crystal & symmetry & case & theory & remark & result & measured \\
\hline
NaBaP3O9 & P212121 & - & hybrid DFT (HSE06) & - & computed band gap 7.46 eV & - \\
ZrPd5P & P4/mmm & - & DFT (r2SCAN) & - & reflectance (450 nm) 50 %; reflectance (550 nm) 60 %; reflectance (633 nm) 57 %; reflectance (650 nm) 57 % & - \\
Zr3Zn & P4/mmm & - & DFT (PBEsol) & - & shear modulus 39 GPa; Young's modulus 104 GPa & - \\
BaMg6Zn6 & Immm & - & DFT (r2SCAN) & - & mean Bader basin volume (Ba) 27.4 Å³; mean Bader basin volume (Mg) 8.9 Å³; mean Bader basin volume (Zn) 27.9 Å³ & - \\
GaMgY & No. 189 & mobile electrons & r2SCAN + spin-orbit coupling & The undoped crystal's own electrons and holes change the coefficient by 10 μV/K or more up to 10²¹ per cm³ at 300 K, up to 10²¹ at 600 K and up to 10²¹ at 900 K, and the second set's often at heavier doping and lower temperature too. Those values hang on the overlap, and on giving electrons and holes the same relaxation time. r2SCAN can close a real gap. HSE06 gives these bands no gap & Seebeck coefficient at 600 K (doping 1e+18 per cm³) -30 μV/K; Seebeck coefficient at 600 K (doping 1e+19 per cm³) -30 μV/K; Seebeck coefficient at 600 K (doping 1e+20 per cm³) -34 μV/K; Seebeck coefficient at 600 K (doping 1e+21 per cm³) -53 μV/K & - \\
Co₂CuHf₃ & No. 123 & - & DFT (PBEsol) & - & lowest optical phonon at the zone centre (negative if imaginary) 49.95 cm⁻¹ & - \\
Ca₂N₃Ta & No. 36 & - & r2SCAN shifted to the HSE06 gap & - & computed onset above band gap 0.08 eV; onset of direct absorption at 10 per μm 3.13 eV; direct absorption at 589 nm 0.00 per μm; efficiency of an ideal solar cell 0.5 μm thick by direct absorption 15.4 % & - \\
AlBiSe₅Sr₂ & No. 36 & - & r2SCAN+rVV10 & - & formation energy -1.49 eV per atom & - \\
Na2GaAlTe4 & I-4 & - & r2SCAN+rVV10 & - & electron mass (in the ab plane) 1.4 m_e; electron mass (along c) 0.65 m_e & - \\
Ba6PtAg3 & P21/c & - & DFT (r2SCAN) & - & plasma frequency 1.74 eV; rms Fermi velocity 2.68 ×10⁵ m/s; resistivity times mean free path 46.4 ×10⁻¹⁶ Ω m²; lowest plasma frequency 1.44 eV; highest plasma frequency 1.98 eV; resistivity times mean free path along best axis 38.2 ×10⁻¹⁶ Ω m² & - \\
Ge₄SSe₄Sn & No. 160 & -2% axial strain in the [0001] direction & DFT (PBEsol) & doubtful: it relaxed to a cell whose proportions differ from the given one's by over 8%; without LO-TO splitting & highest zone-center phonon 230 cm⁻¹ & - \\
Cd4S3Se & Pm & - & hybrid DFT (HSE06) & - & density 4.914 g/cm³; mean distance to the nearest neighbour 2.562 Å & - \\
Cu₂Sr₅Zn₅ & No. 12 & - & DFT (r2SCAN) & - & interband ε2 (0.5 eV) 95; interband ε2 (0.75 eV) 50; interband ε2 (1 eV) 34; interband ε2 (1.25 eV) 22; interband ε2 (1.5 eV) 15; interband ε2 (2 eV) 7.8 & - \\
GaNb₁₄V & No. 123 & - & DFT (r2SCAN) & - & bulk modulus 166 GPa & - \\
Sr3SbBO3 & P63/mmc & holes & r2SCAN + spin-orbit coupling & - & Seebeck coefficient at 300 K (doping 1e+18 per cm³) 584 μV/K; Seebeck coefficient at 300 K (doping 1e+19 per cm³) 390 μV/K; Seebeck coefficient at 300 K (doping 1e+20 per cm³) 223 μV/K; Seebeck coefficient at 300 K (doping 1e+21 per cm³) 123 μV/K & - \\
Al₃GeSc₄ & No. 25 & - & DFT (r2SCAN) & - & absorption of a small sphere in water (400 to 700 nm) 20 μm²/μm³; absorption of a small sphere in water (700 to 1350 nm) 7.7 μm²/μm³ & - \\
CdO₃Ti & No. 33 & - & r2SCAN+rVV10 & - & density 6.33 g/cm³; energy above competing phases 15 meV/atom; cohesive energy 5.54 eV/atom & CdO3Ti (perovskite type, Pnma): density = 6.33 g/cm³ (X-ray cell volume) \\
cubic O₈W₂Zr & No. 198 & p-type conduction & r2SCAN + spin-orbit coupling & The holes are so heavy that they may hop rather than move in bands, which the calculation assumes & Seebeck coefficient at 300 K (doping 1e+18 per cm³) 757 μV/K; Seebeck coefficient at 300 K (doping 1e+19 per cm³) 559 μV/K; Seebeck coefficient at 300 K (doping 1e+20 per cm³) 361 μV/K; Seebeck coefficient at 300 K (doping 1e+21 per cm³) 167 μV/K & - \\
Sr2AuIn7 & P-4m2 & - & DFT (r2SCAN) & - & states at Fermi level with spin-orbit coupling 0.25 per eV per atom & - \\
CaF₄Mn & No. 15 & - & r2SCAN+U & - & Curie Weiss temperature 5.0 K & - \\
InMgSrZn₂ & No. 44 & - & DFT (r2SCAN) & - & wavelength (dip in reflectance) 400 nm; reflectance (dip in reflectance) 52 % & - \\
AlAmO₆Te & No. 163 & - & DFT (r2SCAN) & - & electron density of states mass 15 m_e; effective density of conduction states at 300 K 1.4e+21 per cm³; distance to the next conduction band of its spin 0.00 eV; distance to the conduction bottom of the other spin 1.48 eV; hole mass 7.6 m_e; hole density of states mass 12 m_e & - \\
Cu₂Se₄SnSr(011) surface & No. 40 & - & DFT (r2SCAN) & may be polar & surface energy 0.42 J/m² & - \\
O-Al glass (40 at.% Al, balance O) & - & Bi-for-Al substitution, site-to-site average & hybrid DFT (HSE06) & this method missed its lab check; a learned potential made the glass; often inside a band & vertical level below conduction band (charge +1 to +2) 5.67 eV; vertical level above valence band (charge 0 to -1) 6.25 eV; vertical level below conduction band (charge 0 to -1) -0.79 eV & - \\